With r2SCAN+SOC, we obtain for orthorhombic TiS3 in Cmcm (remark: The undoped crystal's own electrons and holes change the coefficient by 10 μV/K or more up to 10¹⁹ per cm³ at 600 K and up to 10¹⁹ at 900 K, and the second set's often at heavier doping and lower temperature too. Those values hang on the gap, and on giving electrons and holes the same relaxation time. r2SCAN usually makes a gap too narrow. HSE06 gives these bands a gap of 1.00 eV) an intrinsic Seebeck coefficient at 300 K with DOS scattering of 227 uV/K, an intrinsic Seebeck coefficient at 600 K with DOS scattering of 116 uV/K and an intrinsic Seebeck coefficient at 900 K with DOS scattering of 72 uV/K.